Q: What does r2SCAN with hybrid band edges give for the a-Be0.7Ga0.3O1.15–GaN interface (remark: a learned potential made the glass)?
A: The valence band discontinuity ΔE_v (positive if higher in the semiconductor) is 1.61 eV.

Task: estimate the r2SCAN with hybrid band edges result for the a-Ga0.7Tb0.3O1.5–4H-SiC interface (remark: a learned potential made the glass; 4f levels left out).
Answer: valence band discontinuity ΔE_v (positive if higher in the semiconductor) 2.436 eV